Simulation summary

## NiSi (Pmmn)
r2SCAN meta-GGA results
ε2^inter(3 eV): 13
ε2^inter(5 eV): 15

## Mn2TaTe6 (C2/m)
r2SCAN+rVV10 results
remark: metallic, and in good metals electrons carry most of the heat
ratio of bulk modulus to shear modulus: 1.99
longitudinal acoustic velocity: 2.78 km/s
shear sound velocity: 1.53 km/s
average elastic wave velocity vm: 1.70 km/s
Debye temperature TD: 168 K
κL,min: 0.36 W/mK

## Ta3MnAl2C (Fd-3m)
r2SCAN meta-GGA results
calculated band gap: 0.00 eV

## CoSnS (P21/c), at 300 K
r2SCAN meta-GGA results
cutoff frequency for 50% of the phonon heat transport: 52 cm-1
cutoff frequency for 90% of the phonon heat transport: 107 cm-1

## La2Sb2O7 (P1)
r2SCAN meta-GGA results
antimony 5p occupation number per atom: 1.3
centroid of the occupied Sb 5p PDOS (E_VBM = 0): -4.50 eV
oxygen 2p occupation number per atom: 4.9
centroid of the occupied O 2p PDOS (E_VBM = 0): -2.78 eV

## monoclinic HfO2 (P21/c), Sn(Hf)–S(O) complex
PBE0 results
remark: S_O–Sn_Hf(+8) has rearranged away from the named sites; the host may rearrange around S_O–Sn_Hf(+8); S_O–Sn_Hf(+8) may not be converged; S_O(+8) may not be converged; a level of S_O–Sn_Hf may be missing
Eb for (S(O)-Sn(Hf))⁸⁺ from S(O)⁸⁺ + Sn(Hf)⁰ (positive = bound): 0.03 eV

## SrAg8In4 (I4/mmm)
r2SCAN meta-GGA results
D(EF): 0.32 per eV per atom

## Ba4Ta2WO12 (R3m), T = 600 K
r2SCAN meta-GGA results
phonon frequency below which 50% of the heat is carried for a grain size of 100 nm: 61 cm-1
phonon frequency below which 90% of the heat is carried for a grain size of 100 nm: 329 cm-1

## Cr2PaTiO8 (I-4m2)
r2SCAN+U results
chromium 3d occupation number per atom: 4.0
centroid of the occupied Cr 3d PDOS (E_VBM = 0): -3.20 eV
protactinium 6d occupation number per atom: 1.5
centroid of the occupied Pa 6d PDOS (E_VBM = 0): -4.91 eV
protactinium 5f occupation number per atom: 1.5
centroid of the occupied Pa 5f PDOS (E_VBM = 0): -3.34 eV

## CdBiSb (C2/m)
r2SCAN+rVV10 results
lightness (L*): 92
CIELAB a* (+ red, − green): 0.00
yellowness (b*): 3
chroma (C*ab): 3

## Ce3Sn (Pm-3m)
r2SCAN meta-GGA results
local magnetic moment on Ce: 1.38 μB
local magnetic moment on Sn: -0.11 μB

## hexagonal antiperovskite Ba3SbN (P63/mmc), at 300 K
r2SCAN+rVV10 results
100 × F_cubic/F_harmonic at classical thermal displacements: 17
percent 4-phonon contribution to τ⁻¹ of heat-carrying phonons: 14
100 × κC/(κP + κC): 9

## SrRuPb2O6 (P21/c)
r2SCAN meta-GGA results
magnetization M: 0.20 μB/atom

## K2LaSb3O10 (P23)
r2SCAN+U results
shear modulus G: 57 GPa
tensile modulus: 145 GPa

## cubic vanadium nitride (100)/calcium ferrite-type strontium indate (100)
r2SCAN+rVV10 results
remark: this method failed a lab check: work of separation
work of interfacial separation: 1.61 J/m²

## BaIr2Al3 (Cmcm)
r2SCAN meta-GGA results
formation energy: -0.80 eV/atom